Computed values

At the HSE06 + SOC level, electrons in Y2AgP2O [C2/m] shows a Seebeck coefficient at 600 K (doping 1e+18 per cm³) of -125 μV/K, a Seebeck coefficient at 600 K (doping 1e+19 per cm³) of -314 μV/K, a Seebeck coefficient at 600 K (doping 1e+20 per cm³) of -153 μV/K and a Seebeck coefficient at 600 K (doping 1e+21 per cm³) of -32 μV/K.
At the r²SCAN+U level, Cs3ThU2O9 [P3m1] shows a net spin moment (with spin-orbit coupling) of 0.94 μB per formula unit.
At the r²SCAN+U level, monoclinic CoP$_{2}$O$_{6}$ [C2/c] (T/K = 600) shows a median speed (heat carriers along the best direction) of 2.7 km/s and a median lifetime (heat carriers along the best direction) of 0.65 ps.
At the PBEsol level, a neutral native vanadium interstitial in trigonal PbVAsO$_{6}$ [P312] (supercell of 27 atoms) shows a net spin moment of the cell of 5 μB and a largest spin moment on one atom of 1.537 μB.
At the r²SCAN level, hexagonal TlMo$_{3}$Se$_{3}$ [P6$_{3}$/m] shows a bulk modulus of 41 GPa.
According to r²SCAN+rVV10, C12H22Co5O14 [P-1] has an effective density of valence states at 300 K of 8.1e+20 per cm³, a distance to the next valence band of its spin of 0.01 eV and a distance to the valence top of the other spin of 0.09 eV.
According to r²SCAN+rVV10, orthorhombic NiHfTe$_{2}$ [Cmce] has an exfoliation energy of 21.6 meV/Å², an exfoliation energy of 71 meV/atom, a layer states at Fermi level of 0.14 per eV per atom, a layer band overlap of 0.34 eV and a layer work function of 4.70 eV.
At the HSE06 + SOC level, holes in the valence band of hexagonal BaGa$_{4}$O$_{7}$ [P6$_{3}$/m] shows a Seebeck coefficient at 300 K (doping 1e+18 per cm³) of 739 μV/K, a Seebeck coefficient at 300 K (doping 1e+19 per cm³) of 540 μV/K, a Seebeck coefficient at 300 K (doping 1e+20 per cm³) of 344 μV/K and a Seebeck coefficient at 300 K (doping 1e+21 per cm³) of 157 μV/K.
At the HSE06 level, a Zr$_{Al}$-N$_{O}$ pair in corundum (Al$_{2}$O$_{3}$) (remark: N_O–Zr_Al(+4) may not be converged; the host may rearrange around N_O–Zr_Al(+4)) shows a transition level above valence band (+4/+2) of 0.86 eV and a transition level below conduction band (+4/+2) of 7.25 eV.
At the MACE-MPA-0 (machine-learned potential) level, Pd4SeS7 [R3] shows a bulk modulus of 66 GPa.
At the r²SCAN+rVV10 level, BaCaMgSbP [Cmc21] shows a vibrational free energy (50 K) of 29 meV/atom, a vibrational free energy (100 K) of 24 meV/atom, a vibrational free energy (200 K) of 3 meV/atom, a vibrational free energy (298 K) of -29 meV/atom, a vibrational free energy (600 K) of -169 meV/atom and a vibrational free energy (1000 K) of -416 meV/atom.
At the r²SCAN level, orthorhombic PtCu$_{4}$Au [Pmmm] shows a formation energy of -0.09 eV/atom.
At the r²SCAN+U level, tetragonal LiMn$_{2}$Ti$_{2}$VO$_{8}$ [P4$_{3}$2$_{1}$2] shows a density of 4.21 g/cm³ and an energy above competing phases of 5 meV/atom.
At the r²SCAN+rVV10 level, triclinic C$_{13}$H$_{14}$N$_{2}$O$_{2}$ [P$\bar{1}$] shows an electron density of states mass of 11 m_e, an effective density of conduction states at 300 K of 9.6e+20 per cm³, a distance to the next conduction band of 0.03 eV, a hole mass of 7.5 m_e, a hole density of states mass of 8.1 m_e and an effective density of valence states at 300 K of 5.8e+20 per cm³.
According to r²SCAN, rhombohedral Mg$_{2}$Pd$_{4}$SnBi [R$\bar{3}$m] has a resistivity times mean free path along worst axis of 12.4 ×10⁻¹⁶ Ω m².
At the r²SCAN+rVV10 level, BiF5 [C2/c] shows an elastic constant (C44) of 12.6 GPa, an elastic constant (C55) of 18.1 GPa, an elastic constant (C66) of 9.4 GPa, an elastic constant (C15) of -5.1 GPa, an elastic constant (C25) of 2.4 GPa and an elastic constant (C35) of -21.2 GPa.
At the r²SCAN+U level, Ra2CeTaO6 [C2/m] shows a magnetisation of 0.070 T.
According to r²SCAN, Ti3Mn2Pt [P4/mmm] has a unscreened plasma energy of free electrons of 3.37 eV, a least unscreened plasma energy over polarisations of 2.73 eV, a lowest plasmon of 10.76 eV, a sunlight absorbed by an opaque piece of 40 %, a daylight through a 10 nm film of 13 % and a width of hyperbolic range of 0.00 eV.
At the r²SCAN level, Mg2Sc3CrS8 [R-3m] shows a nearest neighbours (Mg–S) of 2.41 Å, a nearest neighbours (Cr–S) of 2.47 Å and a nearest neighbours (Sc–S) of 2.56 Å.
According to MACE-MPA-0 (machine-learned potential), Ba2CdBi2 [Cmc21] has a bulk modulus of 22 GPa.
According to r²SCAN, tetragonal AuPt$_{2}$Zn [I$\bar{4}$m2] (under biaxial strain of -3% in the (001) plane) has a lowest optical phonon at the zone centre (negative if imaginary) of 79.05 cm⁻¹.
According to r²SCAN+rVV10, monoclinic C$_{5}$H$_{12}$F$_{5}$N$_{2}$P [Cc] has an electron effective mass of 5.60 m_e.
At the r²SCAN level, cubic TiNiRhCu [F$\bar{4}$3m] shows a nearest neighbours (Ni–Cu) of 2.55 Å, a nearest neighbours (Ti–Ni) of 2.55 Å and a nearest neighbours (Ti–Rh) of 2.55 Å.
As measured, unstrained Cu2O (Pn-3m) has a band gap of 2.17 eV. According to PBEsol+U, Cu2O [Pn-3m] (+2% biaxial strain in the (110) plane) has a computed band gap of 0.72 eV.